r2SCAN predicts that Ni$_3$Cu$_2$Li$_5$O$_{10}$ (P-1, #2) has a formation energy of -1.43 eV/atom. r2SCAN gives Lu2MoO6 (I-42m) a formation energy of -3.11 eV/atom. LDA predicts that Pt7Ag (Fm-3m) (remark: doubtful: it includes the strain energy of another functional's geometry) has a formation energy of 0.01 eV/atom. r2SCAN predicts that PdNi$_3$TiZr$_2$As$_4$ (Pm, #6) has a formation energy of -0.81 eV/atom. r2SCAN gives Cu$_2$Pt$_3$Pd$_4$ (C2/m, #12) a formation energy of -0.04 eV/atom. r2SCAN predicts that LaY3Pt2 (Pmc21) has a formation energy of -0.97 eV/atom. r2SCAN predicts that GaEu (C2/m, #12) has a formation energy of -0.55 eV/atom. r2SCAN gives Ag8Cd (I4/mmm) a formation energy of -0.02 eV/atom. r²SCAN+rVV10 predicts that Ba5BiI5 (C2/m) has a formation energy of -1.71 eV/atom. r2SCAN predicts that Ag2Al2TeS3 (C2) has a formation energy of -0.77 eV/atom. r²SCAN+U+rVV10 predicts that Ti2I3Cl3 (Amm2) has a formation energy of -1.37 eV/atom. r2SCAN gives InAu$_6$Mg$_3$ (P2$_1$/m, #11) a formation energy of -0.44 eV/atom. PET-MAD-S 1.6 (machine-learned potential) predicts that ordered Sn$_{0.5}$Ge$_{0.5}$Se$_{0.5}$Te$_{0.5}$ (P2$_1$/m, #11) (remark: doubtful: it includes the strain energy of another functional's geometry) has a formation energy of -0.18 eV/atom. r2SCAN predicts that ordered Ge$_{0.5}$Sn$_{0.5}$OI (P4mm, #99) (remark: doubtful: it includes the strain energy of another functional's geometry) has a formation energy of -0.88 eV/atom. r2SCAN predicts that Am$_2$Ge$_2$O$_7$ (Fd-3m, #227) has a formation energy of -2.52 eV/atom. LDA predicts that ordered GeS$_{0.4}$Se$_{0.6}$ (I4/mmm, #139) has a formation energy of -0.28 eV/atom.